First-principles data

| crystal | space group | functional | remark | CsHO–KHO mixing energy (Cmc21 endmembers as reference) [meV atom⁻¹] |
|---|---|---|---|---|
| CsKH2O2 | P1 | r2SCAN | doubtful: the cell and its end members may not have kept one structure | 27.47 |